Computed values

Al10 As5 Bi3 In2 P4 (P1) was studied in PBEsol, where its CBM effective mass equals 0.09 mₑ.

Within r2SCAN, ZnAu2O4 (I41/a) is found to have a CBM effective mass of 1.80 mₑ.

Within r2SCAN+rVV10, Ba2 S1 Te1 (P63/mmc) is found to have a CBM effective mass of 0.53 mₑ.

Br4 Cs2 F2 Pb1 (C2/m) was studied in r2SCAN, where its CBM effective mass equals 0.69 mₑ.

Within r2SCAN+rVV10, Br1 I1 K2 (Pmmn) is found to have a CBM effective mass of 0.37 mₑ.

perovskite-type RbNbO3 (Amm2) was studied in r2SCAN, where its CBM effective mass equals 0.70 mₑ.

Ag1 La3 O6 (P2/m) was studied in HSE06, where its CBM effective mass equals 1.27 mₑ.

Within r2SCAN+rVV10, Ag2 Ba1 S1 Se3 Ti1 (P1) is found to have a CBM effective mass of 1.50 mₑ.

Within r2SCAN+rVV10, C13H8BrNO3S (P-1) is found to have a CBM effective mass of 3.40 mₑ.

H1 La2 Li1 O3 (Immm) was studied in MS-PBEl, where its CBM effective mass equals 0.66 mₑ.

Cl1 Li1 Mo1 O4 V1 (P21/m) was studied in r2SCAN+U, where its CBM effective mass equals 2.90 mₑ.

Within r2SCAN+rVV10, Cr1 Cs1 O2 P2 Se5 (P1) is found to have a CBM effective mass of 3.40 mₑ.

Within r2SCAN+D3(BJ), C16H12N2O8PtS4 (P-1) is found to have a CBM effective mass of 1.41 mₑ.

Au1 Cs2 H1 (Cmcm) was studied in r2SCAN+rVV10, where its CBM effective mass equals 0.64 mₑ.

Cl5 Co1 F1 Sn1 (P1) was studied in r2SCAN, where its CBM effective mass equals 2.66 mₑ.

Within r2SCAN+rVV10, C13H10NO2P (C2) is found to have a CBM effective mass of 8.80 mₑ.

CdZn2HgSe4 (I-4) was studied in LDA, where its CBM effective mass equals 0.04 mₑ.

Within PBEsol, Bi1 O6 Sc1 Sr2 (P21/c) is found to have a CBM effective mass of 0.65 mₑ.

Fr1 Nb1 S4 Tl2 (I-42m) was studied in PBEsol (remark: doubtful), where its CBM effective mass equals 1.15 mₑ.

Within r2SCAN, Cd3 Mg4 Mn1 S4 Te4 (Cm) (+3% uniaxial strain parallel to [010]) is found to have a CBM effective mass of 0.22 mₑ.

C16H6Cl2N4 (P21/c) (at 2 GPa) was studied in HSE06+D3(BJ), where its CBM effective mass equals 1.89 mₑ.

Within r2SCAN, MgZn2SeO6 (C2/c) is found to have a CBM effective mass of 0.34 mₑ.

Within PBEsol, cubic double perovskite Sr2AlNbO6 (+3% biaxial strain in (001), no Poisson relaxation) (remark: doubtful) is found to have a CBM effective mass of 0.95 mₑ.

Within r2SCAN+rVV10, Cs2 Mn1 Se4 V1 (Fddd) is found to have a CBM effective mass of 2.80 mₑ.

Cl2 Cu2 I1 Rb1 (P21/m) was studied in r2SCAN, where its CBM effective mass equals 0.41 mₑ.

Within r2SCAN+rVV10, Cs2 Sb1 Tl1 (Imm2) is found to have a CBM effective mass of 0.93 mₑ.

Br1 In1 (Cmcm) was studied in r2SCAN+rVV10, where its CBM effective mass equals 0.24 mₑ.

Within PBEsol, KHgPS4 (I-4) is found to have a CBM effective mass of 0.64 mₑ.

At2 H1 Np1 (R3m) was studied in r2SCAN+rVV10, where its CBM effective mass equals 3.60 mₑ.

Within r2SCAN+U, Bi1 Na1 Ni1 O4 (Imma) is found to have a CBM effective mass of 0.54 mₑ.

Al1 Ba2 O6 Os1 (Fm-3m) was studied in r2SCAN, where its CBM effective mass equals 1.10 mₑ.

Within MS2, wurtzite GaAs (P63mc) ((11-20) biaxial strain, ε = -1.5%) is found to have a CBM effective mass of 0.15 mₑ. As measured, unstrained GaAs (phase not stated) has an electron mass of 0.067 m_e (zone centre).